Calculated properties

| formula | symmetry | method | remark | result | measured |
|---|---|---|---|---|---|
| hcp Zn | P63/mmc | DFT-LDA | - | elastic constant C66 73.1 GPa | C66 67 GPa (hcp, single crystal) |
| Zn3CdSTe3 | #160 | GGA-PBEsol | without LO-TO splitting | top optical phonon 258 cm-1 | - |